Calculated properties

LaSn [Cmcm] | PBE | cell volume: 258.7 Å³ | number of atoms in the cell: 8